According to r2SCAN+rVV10, a VNi₃ (101) (I4/mmm)/KBiS₂ (10-14) (R-3m) stack (remark: this method failed a lab check: work of separation) has a work of separation of 2.87 J/m².

According to r2SCAN+rVV10, P-62m TaN(10-10) on Pnma LaScO3(001) (remark: this method failed a lab check: work of separation) has a work of separation of 2.20 J/m².

According to r2SCAN+rVV10, a Zr (0001) (P6₃/mmc)/TiSi₂ (010) (Fddd) stack has a work of separation of 3.53 J/m², a shortest distance across of 2.62 Å and a contact potential of 0.02 eV.

According to r2SCAN+rVV10, a ZnO (0001)A (P6₃mc)/Ca₃SiO (110) (Pnma) stack has a work of separation of 2.29 J/m² and a shortest distance across of 2.27 Å.

According to r2SCAN+rVV10, Fm-3m RaF2(111) on Fd-3m Si(110), fit 3 has a work of separation of 0.586 J/m², a shortest distance across of 1.67 Å and an interface dipole of -0.568 eV.

At the r2SCAN+rVV10 level, an In (101) (I4/mmm)/CdBr₂ (0001) (P6₃mc) [4H polytype] stack (remark: this method failed a lab check: work of separation) shows a work of separation of 0.23 J/m².

According to r2SCAN+rVV10, a NbO (110) (Pm-3m)/CuGaSe₂ (101) (I-42d) stack (remark: this method failed a lab check: work of separation) has a work of separation of 1.60 J/m².

At the r2SCAN+rVV10 level, an YAlO₃ (001) (Pnma)/LaAlO₃ (110) (Pm-3m) stack shows a work of separation of 3.92 J/m², a shortest distance across of 1.87 Å and an interface dipole of 0.481 eV.

According to r2SCAN+rVV10, an Ag (110) (Fm-3m)/K₂SiF₆ (110) (Fm-3m) stack, lattice match 3 (remark: this method failed a lab check: work of separation) has a work of separation of 0.314 J/m².

According to r2SCAN+rVV10, a CaMg₂As₂ (0001) (P-3m1)/CaCd₂As₂ (0001) (P-3m1) stack, lattice match 2 has a work of separation of 1.51 J/m², a shortest distance across of 2.75 Å and an interface dipole of -0.771 eV.

According to r2SCAN+rVV10, a Pd₃Te₂ (110) (Cmcm)/Au (111) (Fm-3m) stack has a work of separation of 1.76 J/m², a shortest distance across of 2.68 Å and a contact potential of -0.326 eV.

At the r2SCAN+rVV10 level, a SrRuO₃ (100) (Pnma)/BP (110) (F-43m) stack (remark: this method failed a lab check: work of separation) shows a work of separation of 2.61 J/m².